Computed values

| Crystal | Symmetry | Method | Result |
|---|---|---|---|
| Ti4AuGeN2 | P-6m2 | DFT-r2SCAN | N NQCC (absolute value) 0.070 MHz; highest zero-field quadrupole resonance frequency of the N nuclei 0.053 MHz |
| Sr2CaZn2Ge2 | R-3m | r²SCAN+rVV10 | Ca NQCC (absolute value) 0.066 MHz; highest zero-field quadrupole resonance frequency of the Ca nuclei 0.014 MHz; EFG tensor eigenvalue V_zz for Zn 9.02 ×10²¹ V/m²; zinc electric field gradient (EFG) asymmetry parameter 0.00; Zn NQCC (absolute value) 26.6 MHz; highest zero-field quadrupole resonance frequency of the Zn nuclei 7.98 MHz |